Simulation summary

Crystal, Symmetry, Case, Functional, Remark, Result, measured
CrAl₅, R-3c, -, r2SCAN, -, largest magnetic moment from the spin density integrated over an atomic sphere 1.97 μB; mean spin splitting ⟨ΔE_s⟩ of the filled bands (topmost 1 eV) 0.066 eV; avg. spin splitting (CBM to CBM + 1 eV) 0.093 eV; maximal spin polarization P of the charge current 0.0 %; relative energy of the lowest-lying non-altermagnetic spin structure (lowest altermagnet taken as zero) 24 meV per magnetic atom, -
Ca₂LaGa₄, Immm, -, r2SCAN, -, Bader partial charge averaged over Ca sites 1.36 e; Bader partial charge averaged over La sites 1.47 e; Bader partial charge averaged over Ga sites -1.05 e, -
CsBeCrS₃, Cmcm, -, r2SCAN, -, "m_e* (DOS) 4.0 mₑ; effective density of states in the conduction band at room temperature 2e+20 cm^-3; E(next same-spin CB) − E(lowest CB) 0.54 eV; hole effective mass m_p* 1.8 mₑ; m*_DOS,h 4.7 mₑ; valence band effective density of states N_v at room temperature 2.6e+20 cm^-3", -
amorphous Al2O3, -, "interstitial Mg, mean over sites, Fermi level at the valence band's top, against hcp Mg", r2SCAN, the same calculation in HSE06 failed its lab check; a learned potential made the glass, E_f (q = +2) -5.46 eV; E_f (q = +1) -1.51 eV; E_f (q = 0) 1.73 eV, -
VRh₆Zn, P4/mmm, -, r2SCAN, -, V/N 13.6 A^3/atom, -
Pt3TeS8, R-3m, -, r²SCAN+rVV10, -, electron effective mass m* 0.47 mₑ, -
ScNbMnFe, P4₂/mmc, -, PBEsol+DMFT, -, largest paramagnetic-state d-shell local moment at long times 0.627 μB; instantaneous d-shell moment (maximum over sites) 1.966 μB; m*/m_band 1.516, -
Sr3Zn4Al4, I-43m, -, r2SCAN, -, ΔH_f -0.24 eV/atom, -
FeTaSe₄, Pmn2₁, -, r²SCAN+rVV10, -, D_calc 7.31 g/cm3, -
MoNiP₈, P-31c, -, r2SCAN, -, NN P–P separation 2.22 Å; first-neighbor distance r(Ni–P) 2.30 Å; first-neighbor distance r(Mo–P) 2.51 Å, -
ScHCl, R-3m, -, r²SCAN+D3(BJ), -, a-axis lattice constant 3.467 Å; cell length c 26.30 Å, -
Na₂ZnGe₂Se₆, I4/mcm, -, r²SCAN0, -, calculated energy band gap 3.33 eV, Na2ZnGe2Se6 (tetragonal): band gap = 2.36 eV
ordered Ge₀.₁₂₅Si₀.₈₇₅O₂, P3₁21, at 600 K, r2SCAN, -, phonon frequency below which 50% of the heat is carried 53 1/cm; phonon frequency below which 90% of the heat is carried 243 1/cm, -
amorphous (La₂O₃)₀.₈₆₉(TiO₂)₀.₁₃₁, -, -, r²SCAN with HSE06's shift, a learned potential made the glass, calculated band gap energy by the Tauc method 4.774 eV; n(633 nm) 2.076, -
LaNb₃S₆, P6₃22, temperature: 300, "derived from AMSET without the carriers' screening of phonons (r²SCAN's bands fitted to HSE06's, with spin-orbit coupling), and from the phonons' Boltzmann equation (r²SCAN+rVV10)", -, p-type zT_max at 900 K with κ_lat extrapolated from 300 K 0.5, -
Bi2GaAlO6, P21/c, -, r²SCAN shifted to the HSE06 gap with spin–orbit coupling, -, zero-frequency electronic refractive index 2.50; high-frequency dielectric constant 6.23; refractive index n (λ = 589 nm) 2.64; long-wavelength birefringence 0.045; Δn at 589 nm 0.059; V_d 13, -